Computed values

At the r2SCAN level, dolomite calcium magnesium dicarbonate (No. 148) shows a G of 48 GPa and a Young's modulus of 123 GPa. In the lab, CaMg(CO3)2 (R-3) shows a shear modulus of 45 GPa (dolomite) and a Young's modulus of 116.6 GPa (dolomite).